Calculated properties

HfO₈Te₃ [Ia-3, No. 206]; r²SCAN shifted to the HSE06 gap; photon energy at which the direct absorption coefficient reaches 10 μm⁻¹: 5.42 eV; absorption coefficient at 589 nm from direct transitions: 0.00 per μm; limiting efficiency of a 0.5-micrometre-thick solar cell based on the direct absorption spectrum: 0.0 %